DFT results

1. delafossite copper indium oxide: PBEsol unit cell volume (hexagonal axes, 12 atoms) 162.9 Å³
2. NbWS2Se2 (P-6m2): LDA volume of the unit cell (6 atoms) 113.7 Å³, volume per atom 18.95 Å³
3. NaZnAlS3 (No. 9): r²SCAN unit cell volume (24 atoms) 525.8 Å³
4. Hg2TeS (R-3m): PBEsol volume of the conventional unit cell (hexagonal axes) 285.3 Å³, number of formula units Z 3
5. Mo6C5 (No. 12): HSE06 conventional cell volume (Z = 2) 245.5 Å³
6. CaLaCuFeO5 (No. 99): r2SCAN+U unit cell volume 109.4 Å³, number of formula units Z 1
7. Nb4VC2N3 (No. 187): PBE unit cell volume (10 atoms) 107.5 Å³
8. NiSi (Fm-3m): PBE unit cell volume 106.6 Å³, number of atoms in the cell 8
9. TaNb3Mn2In2 (No. 139): PBEsol conventional cell volume 530.1 Å³, number of formula units Z 4
10. Gd2OS2 (P21/c): r2SCAN+rVV10 unit-cell volume (Z = 4) 395.0 Å³, volume per atom 19.75 Å³
11. BeAg2SiTe3S (P1): PET-OMat-S (machine-learned potential) unit-cell volume (Z = 1) 208.5 Å³
12. Al4As3Sb (No. 160): PBE+D3(BJ) cell volume V (hexagonal axes) 582.5 Å³, number of formula units Z 3, volume per atom 24.27 Å³